Calculated properties

We ran PBEsol on Al₃In₂Zn (space group P4/mmm) and found that its cell volume is 114.9 Å³, its number of formula units Z is 1 and its volume per atom is 19.16 Å³. We ran PET-OMat-S (machine-learned potential) on Al₂InN₄Y (space group Pmmm) and found that its cell volume (8 atoms) is 92.66 Å³. When Fe₃Hf₂P₂Si₂ (space group Cmce) is calculated with PBE, the cell volume (36 atoms) is 472.7 Å³ and the volume per atom is 13.13 Å³. We ran PBEsol on Bi₂CaCdCs₂ (space group P4̄m2) and found that its cell volume is 238.7 Å³ and its number of atoms in the cell is 6. We ran r²SCAN+D4 on P₄S₄Te (space group P2₁) and found that its cell volume is 484.4 Å³, its number of atoms in the cell is 18 and its volume per atom is 26.91 Å³. When Hf2As2S (space group P-3m1) is calculated with PBEsol, the cell volume is 105.7 Å³ and the number of formula units Z is 1. We ran r2SCAN on Mg₂Ni (space group Cmcm) and found that its cell volume is 196.1 Å³ and its number of atoms in the cell is 12. We ran PBEsol on A-type Gd₂O₃ and found that its cell volume (5 atoms) is 69.37 Å³. We ran r²SCAN+rVV10 on Ba₃Ca₂O₁₂SrW₂ (space group P1) and found that its cell volume (20 atoms) is 289.0 Å³. We ran r2SCAN on double perovskite La₂NiO₆Os and found that its cell volume is 247.4 Å³ and its number of formula units Z is 2. We ran r²SCAN+rVV10 on Hf₂S₅SeTi (space group Cm) and found that its cell volume is 394.0 Å³ and its number of formula units Z is 2. When KO₅Ta₂ (space group Cmmm) is calculated with r²SCAN+rVV10, the cell volume (Z = 2) is 197.1 Å³. When Ga₂Mn₂Si (space group P3̄m1) is calculated with r2SCAN, the cell volume (5 atoms) is 72.15 Å³. When Hg₂Mg₂Se₃Te (space group Fmm2) is calculated with r2SCAN, the cell volume is 941.6 Å³ and the number of formula units Z is 4. We ran PET-OMat-S (machine-learned potential) on FeMg₄Nb₄Ni₄Ru₃ (space group P4̄3m) and found that its cell volume is 235.2 Å³ and its number of atoms in the cell is 16. We ran PBEsol on hexagonal Na3Sb (space group P63/mmc) and found that its cell volume is 231.8 Å³ and its number of formula units Z is 2. We ran r2SCAN on CoGa₂Ni (space group P4/mmm) and found that its cell volume (Z = 1) is 47.32 Å³. When Ir₂LiSc (space group Fm3̄m) is calculated with PBE, the cell volume (16 atoms) is 237.4 Å³ and the volume per atom is 14.84 Å³. When BiHgNaSr (space group F4̄3m) is calculated with PBEsol, the cell volume (Z = 4) is 472.5 Å³ and the volume per atom is 29.53 Å³. When S₂Ta₂Te₄W (space group P3m1) is calculated with r²SCAN+D3(BJ), the cell volume (Z = 1) is 218.7 Å³. We ran r2SCAN on Ca2Ni2Si (space group Immm) and found that its cell volume (Z = 2) is 186.4 Å³. We ran r²SCAN+U on CoCuF₆Mn (space group C2/c) and found that its cell volume (36 atoms) is 424.1 Å³. When MgO₃Si post-perovskite (space group Cmcm) is calculated with mBEEF, the cell volume is 161.7 Å³ and the number of formula units Z is 4. We ran PBEsol on Nb₂Sb₂TiZr₃ (space group I4mm) and found that its cell volume (16 atoms) is 315.9 Å³.